Compound  Space group  Functional  Result
Li2MoO3(TeO3)  P21/c  r2SCAN+rVV10  unit cell volume (40 atoms) 478.0 Å³
KZrAsS  R3m  HSE06  volume of the unit cell (hexagonal axes, 12 atoms) 296.3 Å³
RbZnInBr6  P312  r2SCAN+D3(BJ)-ATM  unit cell volume 308.1 Å³; number of formula units Z 1
Ti3Ir2PtAl3  No. 189  HSE06  unit cell volume 136.9 Å³; number of atoms in the cell 9
TiSbCO5  No. 14  r2SCAN+U+rVV10  volume of the unit cell (Z = 4) 389.4 Å³
Y3GeSe2  No. 12  mBEEF  unit cell volume (Z = 2) 297.0 Å³
Cs2In2(Te4O10)(TeO3)2  No. 2  HSE06+D3  conventional cell volume (Z = 1) 457.1 Å³; volume per atom 17.58 Å³
ordered Mg0.5Zn0.5Fe2O4  No. 160  PBE+U  unit-cell volume (hexagonal axes) 460.7 Å³; number of atoms in the cell 42; volume per atom 10.97 Å³
Au4In3Sn5  No. 4  r²SCAN  conventional cell volume (Z = 2) 589.0 Å³
HfWO5  No. 6  LDA  cell volume 91.93 Å³; number of atoms in the cell 7; volume per atom 13.13 Å³
LaNi2Ga3  No. 191  r²SCAN  cell volume V 98.76 Å³; number of atoms in the cell 6
Ti2VGe2  No. 127  r²SCAN  volume of the conventional unit cell 154.1 Å³; number of formula units Z 2
Hf2O  No. 136  PET-MAD-S 1.6 (machine-learned potential)  unit-cell volume 92.15 Å³; number of atoms in the cell 6; volume per atom 15.36 Å³
Eu2FeH6  Fm-3m  N12  conventional cell volume 368.1 Å³; number of atoms in the cell 36
Co5Cu  No. 187  EAM (force field)  unit cell volume 67.42 Å³; number of formula units Z 1
Pb3SSe2  No. 164  r²SCAN  unit cell volume (6 atoms) 171.1 Å³